Simulation summary

MACE-MPA-0 (machine-learned potential) gives tetragonal FeCd<sub>3</sub>Se<sub>4</sub> (P-42m, #111) a formation energy per atom of -0.44 eV/atom.
r2SCAN+rVV10 shifted to the HSE06 gap predicts that monoclinic Rb<sub>3</sub>Ca<sub>2</sub>PaS<sub>6</sub> (C2/m, #12) has a static index of refraction (electronic only) of 2.07, an ion-clamped dielectric constant of 4.29, a RI at 589 nm of 2.16, a birefringence in the long-wavelength limit of 0.052, an optical anisotropy Δn (589 nm) of 0.067 and an Abbe number V<sub>d</sub> of 16.
TASK predicts that orthorhombic CuSnZn<sub>2</sub>O<sub>4</sub> (Imm2, #44) has a N(E) within ~0.2 eV of E<sub>F</sub> of 0.221 states/eV per atom.
r²SCAN gives tetragonal LiAg<sub>2</sub>VS<sub>4</sub> (I-42m, #121) a formation energy per atom of -0.74 eV/atom.
GW (G0W0@r2SCAN) gives monoclinic K<sub>2</sub>CaCl<sub>4</sub> (C2/m, #12) a calculated E<sub>gap</sub> of 8.17 eV.
r2SCAN with HSE06 band edges predicts that Zr on Y's site in Y2ScInS6 (R3) (site 3a at 0 0 0, in the growth that favours it most) (remark: further charges may be stable) has a formation energy for E<sub>F</sub> in the middle of the band gap of -0.25 eV.
r²SCAN predicts that RuO(PO4) (C2/c) has a mean vibrational wavenumber of the Ru sublattice of 268 cm-1, a mean vibrational wavenumber of the P sublattice of 614 cm-1 and a mean vibrational wavenumber of the O sublattice of 503 cm-1.
r²SCAN gives monoclinic Y<sub>2</sub>Rh<sub>3</sub>Si<sub>5</sub> (C2/c, #15) a bulk elastic modulus of 157 GPa.
PBEsol gives monoclinic ScGa<sub>2</sub>AlN<sub>4</sub> (Pm, #6) a calculated density of 4.695 g/cc, a mean nearest-neighbor separation of 1.932 Å, a unit-cell parameter a of 5.191 Å, a length of lattice vector b of 3.238 Å, a c of 5.628 Å and a β angle of the conventional unit cell of 90.44 degrees.
LDA gives a (100)-oriented monoclinic CaNi<sub>3</sub>Sb<sub>2</sub> surface (C2/m, #12) (film thickness 21.3 Å) a work function φ of 4.12 eV.
r²SCAN predicts that hexagonal CeAuPb (P6<sub>3</sub>/mmc, #194) has a maximum ρλ over the transport axes of 85.6 ×10⁻¹⁶ Ω m².
r2SCAN+rVV10 predicts that orthorhombic Si<sub>6</sub>Se (Pmma, #51) has a calculated density of 2.77 g/cc, an E<sub>hull</sub> (compound itself excluded from the hull) of 33 meV atom⁻¹ and a cohesive energy E<sub>c</sub> of 4.59 eV/atom.
r²SCAN predicts that Ir2SnSb (Pmc21) has a formation energy per atom of -0.27 eV/atom.
r2SCAN+rVV10 predicts that rhombohedral La<sub>3</sub>ScS<sub>6</sub> (R-3, #148) has a V<sub>zz</sub>(La) of -7.15 ×10²¹ V/m², an EFG asymmetry (La) of 0.58, a magnitude of e²qQ/h at the La site of 35.6 MHz and a highest La NQR frequency of 7.36 MHz.
r2SCAN and r2SCAN+rVV10 gives ZnTe (P63mc) (remark: signs depend on the cell's orientation) a lattice-mediated part of the Pockels coefficient r<sub>33</sub> of -0.16 pm/V, a lattice-mediated part of the Pockels coefficient r<sub>13</sub> of 0.12 pm/V and a lattice-mediated part of the Pockels coefficient r<sub>51</sub> of 0.10 pm/V.
r²SCAN predicts that trigonal TiFe<sub>2</sub>P<sub>2</sub> (P-3m1, #164) (remark: metallic, and in good metals electrons carry most of the heat) has a Pugh's ratio B/G of 1.80, a longitudinal elastic wave velocity (v<sub>l</sub>) of 6.23 km s⁻¹, a transverse sound velocity of 3.52 km s⁻¹, an average sound velocity of 3.92 km s⁻¹, a Debye temp. of 488 K and a theoretical minimum κ<sub>L</sub> of 1.3 W m⁻¹ K⁻¹.
r2SCAN+U predicts that Mg2MnWO6 (R3) (at 300 K) has a κ<sub>ph</sub> of 6.0 W m⁻¹ K⁻¹, a lattice contribution to thermal conductivity in the isotopically pure limit of 6.0 W m⁻¹ K⁻¹, a κ<sub>lat</sub> (grain size 100 nm) of 3.7 W m⁻¹ K⁻¹, a phonon thermal diffusivity D<sub>ph</sub> of 2.1 mm²/s, a C<sub>V</sub>/V of 2.87 MJ/(m³ K) and a heat-capacity-weighted anharmonic linewidth-to-frequency ratio in percent of 2.0.
r2SCAN+U predicts that a (111)-oriented high-pressure delta-V<sub>2</sub>O<sub>5</sub> surface (on: cation) has a H<sub>2</sub>O adsorption energy at a metal or metalloid cation site of -0.85 eV, a NH<sub>3</sub> adsorption energy at a metal or metalloid cation site of -1.04 eV and an adsorption energy difference (H<sub>2</sub>O minus NH<sub>3</sub>) at a metal or metalloid cation site of 0.19 eV.
r2SCAN+rVV10 gives rhombohedral CsTlGa<sub>2</sub>Cl<sub>8</sub> (R-3, #148) a volume of 30.3 Å^3/atom.
r²SCAN predicts that tetragonal Zr<sub>2</sub>ZnAl (I4/mmm, #139) has a ħω_p of 4.08 eV, a root-mean-square Fermi velocity of 3.87 ×10⁵ m/s, a ρλ of 12.4 ×10⁻¹⁶ Ω m², a minimum unscreened plasma frequency of 2.61 eV, a maximum plasma frequency of 4.65 eV and a figure of merit ρλ along the optimal transport axis of 9.77 ×10⁻¹⁶ Ω m².
r2SCAN+rVV10 predicts that monoclinic Y<sub>6</sub>Sn<sub>2</sub>SbSe<sub>3</sub> (C2/m, #12) has a maximum ρλ over the transport axes of 39.4 ×10⁻¹⁶ Ω m².
r2SCAN+rVV10 predicts that orthorhombic CsNaZrSe<sub>3</sub> (Cmcm, #63) has a volume of 32.1 Å^3/atom.
r2SCAN+rVV10 gives tetragonal Ba<sub>2</sub>Sc<sub>2</sub>Sb<sub>2</sub>As (I4/mmm, #139) a ħω_p of 1.97 eV, a root-mean-square Fermi velocity of 2.26 ×10⁵ m/s, a ρλ of 34.4 ×10⁻¹⁶ Ω m², a minimum unscreened plasma frequency of 1.23 eV, a maximum plasma frequency of 2.25 eV and a figure of merit ρλ along the optimal transport axis of 28.0 ×10⁻¹⁶ Ω m².
PET-OMAD-S (machine-learned potential) gives monoclinic Pt<sub>2</sub>Ni<sub>3</sub>Al<sub>5</sub> (C2/m, #12) (under biaxial strain of +1.5% in the (001) plane) a volume of 13.1 Å^3/atom.
DD-RSH-CAM gives Ru on Y's site in YAG (Y3Al5O12) (Ia-3d) a transition level ε(2+/3+) measured from the VBM of 0.16 eV, a transition level ε(2+/3+) measured down from the CBM of 7.99 eV, a transition level ε(+/2+) measured from the VBM of 1.82 eV, a transition level ε(+/2+) measured down from the CBM of 6.33 eV, a transition level ε(0/+) measured from the VBM of 2.88 eV and a transition level ε(0/+) measured down from the CBM of 5.26 eV.
r²SCAN predicts that tetragonal CuGa<sub>5</sub>S<sub>8</sub> (P-42m, #111) (remark: without LO-TO splitting) has a highest-frequency Γ mode without LO–TO splitting of 392 cm-1.
r2SCAN+rVV10 predicts that C16H18ClNO2S (P-1) has a hole effective mass at 4 degrees from the crystallographic a direction of 3.2 m₀, a hole mass 3° off the ab-plane normal of 6.9 m₀ and a hole effective mass at 11° from the b axis of 26 m₀.
r2SCAN+rVV10 predicts that rhombohedral KYSeS (R3m, #160) has an in-plane (ab) electron effective mass of 0.50 m₀ and an electron effective mass along c of 0.74 m₀.
rSCAN gives Cd2Cu2PAs (P-6m2) a calculated E<sub>gap</sub> of 0.00 eV.
r²SCAN gives B2 WMo a N(E<sub>F</sub>) including spin-orbit coupling of 0.43 per eV per atom.
r2SCAN+rVV10 predicts that a ZnFe<sub>2</sub>O<sub>4</sub>(100) [Fd-3m]/AlGaAs<sub>2</sub>(100) [P-4m2] [zincblende (110)] stack has an ideal work of separation of 2.20 J/m², a minimum interfacial distance of 1.73 Å and an interfacial dipole of 1.43 eV.
G0W0@r2SCAN predicts that tetragonal SnP has a G0W0 quasiparticle lifetime of electrons 2 eV above the Fermi level of 18.0 fs, a G0W0 electron inelastic scattering length at 2 eV of 14.4 nm, a G0W0 electron inelastic scattering length at 5 eV of 2.7 nm, an inelastic lifetime τ of 2 eV holes in the G0W0 approximation of 16.2 fs and a G0W0 hole inelastic mean free path at 2 eV of 13.0 nm.